Q: What does HISS give for BeCdGe2P4 (I-4)?
A: The volume is 20 Å³/atom.

Q: What does r²SCAN give for Pd₉AuZn₂ (P4/mmm)?
A: The ε1 at 633 nm is -11 and the imaginary permittivity ε″ at 633 nm is 17.